DFT results

Rh4Zn2InSn (space group P4/mmm) by r²SCAN -> average Bader volume per Rh atom 17.1 Å³, average Bader volume per Zn atom 11.1 Å³, average Bader volume per In atom 14.1 Å³, average Bader volume per Sn atom 14.5 Å³
ZnIn2Te3Se (space group P1) by r²SCAN+rVV10 -> average Bader volume per Zn atom 16.6 Å³, average Bader volume per In atom 23.5 Å³, average Bader volume per Te atom 41.4 Å³, average Bader volume per Se atom 34.8 Å³
Sc4MgCo3 (space group P4/mmm) by r²SCAN -> average Bader volume per Sc atom 12.2 Å³, average Bader volume per Mg atom 22.4 Å³, average Bader volume per Co atom 23.4 Å³
NaHgAsO4 (space group Cmcm) by r²SCAN -> average Bader volume per Na atom 8.1 Å³, average Bader volume per Hg atom 20.1 Å³, average Bader volume per As atom 7.7 Å³, average Bader volume per O atom 15.2 Å³
SnP15 (space group P-1) by r²SCAN+rVV10 -> average Bader volume per Sn atom 25.7 Å³, average Bader volume per P atom 21.1 Å³
AgHfO(AsO4) (space group C2/c, No. 15) by r²SCAN -> average Bader volume per Ag atom 19.6 Å³, average Bader volume per Hf atom 10.0 Å³, average Bader volume per As atom 7.6 Å³, average Bader volume per O atom 14.7 Å³
CaV2(PO4)3 (space group C2, No. 5) by r²SCAN+U -> average Bader volume per Ca atom 13.1 Å³, average Bader volume per V atom 7.3 Å³, average Bader volume per P atom 2.8 Å³, average Bader volume per O atom 15.7 Å³
La2Pd4Zn3 (space group Cmce) by r²SCAN -> average Bader volume per La atom 21.2 Å³, average Bader volume per Pd atom 20.9 Å³, average Bader volume per Zn atom 14.7 Å³
C24H22Cl6N6O4Zn (space group C2, No. 5) by r²SCAN+rVV10 -> average Bader volume per Zn atom 12.4 Å³, average Bader volume per C atom 9.1 Å³, average Bader volume per O atom 13.2 Å³, average Bader volume per N atom 13.3 Å³, average Bader volume per H atom 6.1 Å³, average Bader volume per Cl atom 30.5 Å³
LaMnFeGe2 (space group I-4m2, No. 119) by r²SCAN -> average Bader volume per La atom 21.8 Å³, average Bader volume per Mn atom 14.0 Å³, average Bader volume per Fe atom 14.9 Å³, average Bader volume per Ge atom 22.0 Å³
In2GaBi (space group P4/mmm, No. 123) by r²SCAN+rVV10 -> average Bader volume per In atom 24.2 Å³, average Bader volume per Ga atom 21.3 Å³, average Bader volume per Bi atom 31.4 Å³
ZrAgB (space group P-3m1, No. 164) by r²SCAN -> average Bader volume per Zr atom 14.4 Å³, average Bader volume per Ag atom 21.3 Å³, average Bader volume per B atom 9.6 Å³
CsRhF6 (space group R-3, No. 148) by r²SCAN -> average Bader volume per Cs atom 35.0 Å³, average Bader volume per Rh atom 9.5 Å³, average Bader volume per F atom 15.8 Å³
FePd2Pt9 (space group P4/mmm, No. 123) by r²SCAN -> average Bader volume per Fe atom 9.3 Å³, average Bader volume per Pd atom 13.6 Å³, average Bader volume per Pt atom 16.0 Å³
NaLi2TiF8 (space group P2/m, No. 10) by r²SCAN -> average Bader volume per Na atom 8.4 Å³, average Bader volume per Li atom 3.0 Å³, average Bader volume per Ti atom 6.4 Å³, average Bader volume per F atom 14.8 Å³
Ta2PtAl (space group Immm, No. 71) by r²SCAN -> average Bader volume per Ta atom 15.7 Å³, average Bader volume per Pt atom 24.3 Å³, average Bader volume per Al atom 8.9 Å³